Computed values

tetragonal Zr$_{5}$Co (space group P4/mmm) | HSEsol | calculated band-gap energy: 0.00 eV
hexagonal Ti$_{4}$SiPN$_{2}$ (space group P-6m2) | r²SCAN | σ$_{abs}$/V for a small spherical nanoparticle in water at λ = 400–700 nm: 14 μm²/μm³ | σ$_{abs}$/V for a small spherical nanoparticle in water at λ = 700–1350 nm: 4.5 μm²/μm³
tetragonal Ti$_{2}$Fe$_{3}$Al (space group P4/mmm) | r²SCAN | reflectance (λ = 450 nm): 58 % | reflectance (λ = 550 nm): 54 % | reflectance (λ = 633 nm): 54 % | reflectance (λ = 650 nm): 54 %
PbMo2O5(SeO3)2 (space group P-1) | r2SCAN+rVV10 | electron effective mass at 11° from the b axis: 2.5 mₑ | electron m* at 12° relative to the c axis: 9.4 mₑ | effective mass of conduction electrons along a direction inclined 12° to the reciprocal lattice vector a*: 40 mₑ
tetragonal Sr$_{2}$MgPd$_{3}$Ge$_{4}$ (space group P-4m2) | r²SCAN | principal EFG component V$_{zz}$ at the Sr site: 2.77 ×10²¹ V/m² | Sr quadrupolar asymmetry parameter η$_{Q}$: 0.26 | magnitude of e²qQ/h at the Sr site: 20.5 MHz | highest Sr NQR frequency: 3.39 MHz | principal EFG component V$_{zz}$ at the Mg site: -0.12 ×10²¹ V/m² | Mg quadrupolar asymmetry parameter η$_{Q}$: 0.00
hexagonal Pt$_{9}$Ag$_{3}$B$_{5}$ (space group P-62m) | r²SCAN | colour parameter L*: 79 | CIELAB red-green coordinate a*: -1 | color parameter b*: 5 | metric chroma C*$_{ab}$: 5
orthorhombic MoMn$_{5}$Co$_{6}$ (space group Immm) | r²SCAN | principal EFG component V$_{zz}$ at the Mo site: -0.66 ×10²¹ V/m² | Mo quadrupolar asymmetry parameter η$_{Q}$: 0.86 | magnitude of e²qQ/h at the Mo site: 0.350 MHz | highest Mo NQR frequency: 0.095 MHz
Im-3m Mo(110) on Im-3 IrP3(100) | r2SCAN+rVV10 with HSE06 band edges (remark: this method failed a lab check: a barrier's change between two metals on one substrate) | n-type Schottky barrier: 0.91 eV | p-type Schottky barrier: -0.21 eV
trigonal Ti$_{3}$FeCo$_{2}$ (space group P-3m1) | r²SCAN (remark: metallic, and in good metals electrons carry most of the heat) | bulk/shear modulus ratio: 1.69 | longitudinal acoustic velocity: 6.41 km s⁻¹ | speed of sound (transverse waves): 3.69 km s⁻¹ | Debye-averaged speed of sound: 4.10 km s⁻¹ | T$_{Debye}$: 515 K | minimum phonon thermal conductivity: 1.4 W/m·K
tetragonal Ca$_{2}$ThSi$_{8}$O$_{20}$ (space group I422), Li$_{\mathrm{Ca}}$ center | r2SCAN with HSE06 band edges (remark: further charges may be stable) | ε(-/0) − E$_{v}$: 2.08 eV | E$_{c}$ − ε(-/0): 4.71 eV
trigonal Pb$_{6}$S$_{5}$Se (space group P-3m1) | MACE-MPA-0 (machine-learned potential) | Hill shear modulus: 24.32 GPa | polycrystalline Young's modulus (Hill): 62.53 GPa | elastic stiffness c11: 79.30 GPa | elastic stiffness c12: 28.32 GPa | elastic stiffness c13: 38.32 GPa | elastic stiffness c33: 69.59 GPa
triclinic Ga$_{12}$O$_{17}$ (space group P-1), (100) facet | r²SCAN (remark: with the H2O split) | H$_{2}$O adsorption energy (ΔE$_{ads}$) at a cationic metal or metalloid center: -1.12 eV | adsorption energy difference (H$_{2}$O minus NH$_{3}$) at a metal or metalloid cation site: 0.13 eV
rhombohedral CaCN$_{2}$ (calcium cyanamide) (space group R-3m), Li$_{\mathrm{Ca}}$ center | DD-RSH-CAM (remark: further charges may be stable) | ε(-/0) − E$_{v}$: 1.22 eV | E$_{c}$ − ε(-/0): 5.02 eV
monoclinic Eu$_{2}$YTaO$_{6}$ (space group P2$_{1}$/c) | r²SCAN | highest spin moment in any atom-centred sphere: 6.67 μB | energy difference E$_{non}$-AM − E$_{AM}$ between the most stable non-altermagnetic and altermagnetic orders: -2.9 meV per magnetic atom
LaSnSb2 (space group P4/mmm) | r2SCAN+rVV10 | real relative permittivity (n² − k²) at 633 nm: -9.2 | imaginary dielectric function ε$_{2}$(633 nm): 18
rhombohedral FeSiP$_{3}$O$_{11}$ (space group R-3c) | r2SCAN+U | 11 component of the elastic stiffness tensor in Voigt notation: 104 GPa | 12 component of the elastic stiffness tensor in Voigt notation: 8.2 GPa | 13 component of the elastic stiffness tensor in Voigt notation: 23.6 GPa | 33 component of the elastic stiffness tensor in Voigt notation: 180 GPa | 44 component of the elastic stiffness tensor in Voigt notation: 26.2 GPa | 14 component of the elastic stiffness tensor in Voigt notation: -2.0 GPa
monoclinic hafnia, Si$_{\mathrm{Hf}}$-N$_{\mathrm{O}}$ complex | PBE0 | ε(2+/3+) − E$_{v}$: 2.53 eV | ε(-/2+) − E$_{v}$: 2.56 eV
tetragonal PdAg$_{2}$Au (space group I4/mmm) | r²SCAN | interband contribution to ε$_{2}$ at 3 eV: 9.6 | interband contribution to ε$_{2}$ at 5 eV: 4.4
cubic HfRuSb (space group F-43m) | PBEsol with spin–orbit coupling | superconducting T$_{c}$ for a Coulomb pseudopotential of 0.10: 3.7 K | superconducting T$_{c}$ for a Coulomb pseudopotential of 0.16: 1.6 K
K3AuSe2 (space group R-3c), electrons | HSE06 with spin–orbit coupling | Seebeck coefficient at room temperature and a carrier concentration of 1e+18 cm⁻³: -409 μV K⁻¹ | Seebeck coefficient at room temperature and a carrier concentration of 1e+19 cm⁻³: -218 μV K⁻¹ | Seebeck coefficient at room temperature and a carrier concentration of 1e+20 cm⁻³: -71 μV K⁻¹
hexagonal MoP (molybdenum phosphide) (space group P-6m2), single yttrium impurity atom | r²SCAN (remark: it replaces Mo) | dissolution enthalpy under solute-saturated conditions: 2.82 eV | volume change of the host lattice: 12.7 Å³ per solute atom
orthorhombic CdBe$_{2}$Se$_{3}$ (space group Fdd2), Va$_{\mathrm{Be}}$ center, Wyckoff position 8a (0, 0, 0.5) | r2SCAN with HSE06 band edges (remark: further charges may be stable) | ε(2-/-) − E$_{v}$: 1.14 eV | E$_{c}$ − ε(2-/-): 2.20 eV
tetragonal KMnP (space group P4/nmm), for T = 300 K | r²SCAN | phonon thermal conductivity along the a axis: 11 W/m·K | lattice thermal conductivity κ$_{l}$ in the b direction: 11 W/m·K | lattice thermal conductivity along the c axis: 2.1 W/m·K
monoclinic CuGaOS (space group P2$_{1}$/c), Va$_{\mathrm{Ga}}$ center | r2SCAN with HSE06 band edges (remark: further charges may be stable) | ε(3-/2-) − E$_{v}$: 0.68 eV | E$_{c}$ − ε(3-/2-): 0.65 eV